First-principles data

Mn4Sr7O12 (P2_1/c, No. 14), (010) face, O-terminated, with O, SrMn and O beneath / r²SCAN+U / calculated gap at face: 0.58 eV